{"compound": "Mn-Co-Fe compound MnCo₄Fe₄", "space_group": "I4/mmm", "method": "r2SCAN", "remark": "doubtful: it relaxed to a cell whose proportions differ from the given one's by over 8%", "unit cell volume [Å³]": 211.3, "number of formula units Z": 2}
{"compound": "Heusler Rh2CuSn", "space_group": "Fm-3m", "method": "r2SCAN+D3", "unit cell volume (16 atoms) [Å³]": 229.4, "volume per atom [Å³]": 14.34}
{"compound": "HfZrTi₂Se₈ (hafnium zirconium titanium selenide)", "space_group": "C222", "method": "PBEsol", "unit cell volume [Å³]": 559.1, "number of formula units Z": 2, "volume per atom [Å³]": 23.29}
{"compound": "yttrium sulfide", "space_group": "Fddd", "method": "r2SCAN+rVV10", "unit cell volume [Å³]": 2055, "number of formula units Z": 16}
{"compound": "In5P2As2Sb", "space_group": "R3m", "method": "PBE", "unit cell volume (hexagonal axes) [Å³]": 888.8, "number of formula units Z": 3}
{"compound": "Pt-Mg-Ga compound Pt₄MgGa₅", "space_group": "Cm", "method": "PBEsol", "unit cell volume [Å³]": 328.1, "number of formula units Z": 2, "volume per atom [Å³]": 16.40}
{"compound": "Li₂PbCd₁₃Se₁₆ (lithium lead cadmium selenide)", "space_group": "I-42m", "method": "r2SCAN", "unit cell volume (64 atoms) [Å³]": 1825}
{"compound": "Cd₂Ge₂AsP₃", "space_group": "C2", "method": "r2SCAN", "unit cell volume [Å³]": 370.2, "number of formula units Z": 2}
{"compound": "Cs₂NiGeCl₆", "space_group": "Fm-3m", "method": "r2SCAN+rVV10", "unit cell volume [Å³]": 1036, "number of formula units Z": 4}
{"compound": "W-Co compound WCo₅", "space_group": "Cmmm", "method": "r2SCAN", "unit cell volume (12 atoms) [Å³]": 135.5, "volume per atom [Å³]": 11.29}
{"compound": "Au-Ag-In-Sn compound Au₂Ag₈InSn", "space_group": "Cm", "method": "N12", "unit cell volume (Z = 2) [Å³]": 433.0, "volume per atom [Å³]": 18.04}
{"compound": "NbTa₂MoB₄ (niobium tantalum molybdenum boride)", "space_group": "Amm2", "method": "PBEsol", "unit cell volume (Z = 2) [Å³]": 174.1}
{"compound": "Pb₅ZnSe₆ (lead zinc selenide)", "space_group": "C2/m", "method": "r2SCAN", "unit cell volume (24 atoms) [Å³]": 676.5}
{"compound": "InGaAsBi", "space_group": "P-4m2", "method": "PBEsol+D3", "unit cell volume [Å³]": 233.6, "number of atoms in the cell": 8}
{"compound": "RuNiSi₂ (ruthenium nickel silicide)", "space_group": "P4/mmm", "method": "PBE", "unit cell volume (Z = 1) [Å³]": 48.08}
{"compound": "Mg-Ni-Ag compound Mg₂NiAg", "space_group": "P4/mmm", "method": "r2SCAN", "unit cell volume (Z = 1) [Å³]": 63.68}